Computed values

DFT-r2SCAN run on AuInPd2Sn2 (#164) finished: conventional cell volume = 121.2 Å³, number of atoms in the cell = 6, volume per atom = 20.19 Å³
DFT-r2SCAN run on diamond-cubic Ge (Fd-3m) finished: conventional cell volume = 183.3 Å³, number of atoms in the cell = 8
SevenNet-0 (machine-learned potential) run on ilmenite NiTiO3 (R-3) finished: conventional cell volume (hexagonal axes, Z = 6) = 311.7 Å³, volume per atom = 10.39 Å³
PET-OMat-S (machine-learned potential) run on Br6In2KY (#146) finished: conventional cell volume (hexagonal axes, Z = 3) = 1197 Å³, volume per atom = 39.90 Å³
PET-OMAD-S (machine-learned potential) run on Ca3Hg2 (#127) finished: conventional cell volume (10 atoms) = 290.8 Å³
DFT-r2SCAN run on Ta2VN4 (I-4m2) finished: conventional cell volume (Z = 2) = 141.8 Å³, volume per atom = 10.13 Å³
DFT-PBEsol run on AlSSeTl (#160) finished: conventional cell volume (hexagonal axes) = 261.0 Å³, number of atoms in the cell = 12, volume per atom = 21.75 Å³
OFR2 run on HP-Bi2O3 (P31c) finished: conventional cell volume (Z = 4) = 310.3 Å³
DFT-PBEsol run on HfO8Sn2Ti (#12) finished: conventional cell volume = 283.0 Å³, number of formula units Z = 2
PET-OMAD-S (machine-learned potential) run on InN4TiZr4 (#8) finished: conventional cell volume (20 atoms) = 278.9 Å³
DFT-r2SCAN run on BCdH5 (#15) finished: conventional cell volume = 281.5 Å³, number of atoms in the cell = 28
DFT-r2SCAN run on AsAuCs2 (#63) finished: conventional cell volume (Z = 4) = 593.3 Å³, volume per atom = 37.08 Å³
DFT-r2SCAN run on Au2BeSiTe4 (#121) finished: conventional cell volume (16 atoms) = 443.9 Å³
DFT-r2SCAN run on FeGe4Ni (#65) finished: conventional cell volume (Z = 2) = 203.0 Å³
DFT-r2SCAN run on Fe3IrLaSb12 (#148) finished: conventional cell volume (hexagonal axes) = 1162 Å³, number of formula units Z = 3, volume per atom = 22.78 Å³
PET-OMAD-S (machine-learned potential) run on NaTlSe2 (P-6m2) finished: conventional cell volume (Z = 1) = 113.3 Å³
DFT-r2SCAN run on Bi2KO6Rb (#5) finished: conventional cell volume (20 atoms) = 365.8 Å³
DFT-PBEsol run on BaCaRu2O6 (P4/mmm) finished: conventional cell volume = 121.2 Å³, number of formula units Z = 1
PET-OMAD-S (machine-learned potential) run on F6NaRb2Tl (#148) finished: conventional cell volume (hexagonal axes, 30 atoms) = 517.0 Å³
r²SCAN+U run on NiO6OsPb (#149) finished: conventional cell volume (Z = 1) = 117.6 Å³
r²SCAN+rVV10 run on RhGeTe4 (Cmc21) finished: conventional cell volume (Z = 4) = 679.2 Å³
r²SCAN+rVV10 run on HfSnSe4 (P-3m1) finished: conventional cell volume = 154.9 Å³, number of atoms in the cell = 6
DFT-r2SCAN run on Mg2RhCu3 (R-3m) finished: conventional cell volume (hexagonal axes, 18 atoms) = 259.9 Å³
DFT-r2SCAN run on Al3CuTa2 (#166) finished: conventional cell volume (hexagonal axes) = 267.3 Å³, number of atoms in the cell = 18